Calculated properties

r2SCAN+rVV10 gives a tetragonal BiOBr (001)/normal spinel MgIn2S4 (100) junction an interfacial work of separation of 0.187 J/m², a shortest interatomic distance across the interface of 3.25 angstrom and a dipole potential step across the interface of -0.125 eV.

r2SCAN+rVV10 predicts that a cubic Rb2TeCl6 (110)/cubic CdSe (110) junction has an interfacial work of separation of 0.351 J/m², a shortest interatomic distance across the interface of 2.47 angstrom and a dipole potential step across the interface of -0.737 eV.

r2SCAN+rVV10 predicts that an orthorhombic PtSi (100)/cubic V3Sn (111) junction has an interfacial work of separation of 4.68 J/m², a shortest interatomic distance across the interface of 2.36 angstrom and a ΔΦ (PtSi relative to V3Sn) of 1.13 eV.

r2SCAN+rVV10 gives Fm-3m LaSb(100) on P-4m2 AlInP2(001) [zincblende (100)] (remark: this method failed a lab check: work of separation) an interfacial work of separation of 0.84 J/m².

r2SCAN+rVV10 predicts that P-31m Ta2N(11-2-1) on P42/mnm MnO2(100) (remark: this method failed a lab check: work of separation) has an interfacial work of separation of 4.55 J/m².

r2SCAN+rVV10 predicts that a tetragonal InGaAs2 (100) [zincblende (110)]/rhombohedral Ba2NF (10-14) junction has an interfacial work of separation of 0.84 J/m², a shortest interatomic distance across the interface of 2.17 angstrom and a dipole potential step across the interface of 2.53 eV.

r2SCAN+rVV10 predicts that a tetragonal Fe2B (001)/trigonal MgI2 (0001) junction (remark: this method failed a lab check: work of separation) has an interfacial work of separation of 0.28 J/m².

r2SCAN+rVV10 gives a cubic YN (100)/polar orthorhombic ZrO2 (110) junction, lattice match 2 an interfacial work of separation of 1.22 J/m², a shortest interatomic distance across the interface of 2.20 angstrom and a dipole potential step across the interface of -0.432 eV.

r2SCAN+rVV10 predicts that a cubic Mg3NF3 (100)/tetragonal SnO (001) junction has an interfacial work of separation of 0.29 J/m², a shortest interatomic distance across the interface of 3.43 angstrom and a dipole potential step across the interface of -0.16 eV.

r2SCAN+rVV10 predicts that a B2 TlCl (110)/hexagonal YCuO2 (10-10) junction has an interfacial work of separation of 0.592 J/m², a shortest interatomic distance across the interface of 2.51 angstrom and a dipole potential step across the interface of -0.348 eV.

r2SCAN+rVV10 gives Rh(001) on Al2O3(01−12) (corundum structure) (remark: this method failed a lab check: a work of adhesion's change between two substrates) an interfacial work of separation of 1.81 J/m², an adhesion energy Wad (capped at twice the metal's surface energy) of 1.81 J/m² and a wetting angle θ of 114 °.

r2SCAN+rVV10 gives a tetragonal LaOBr (001)/trigonal TiS2 (0001) junction an interfacial work of separation of 0.23 J/m², a shortest interatomic distance across the interface of 3.51 angstrom and a dipole potential step across the interface of -0.15 eV.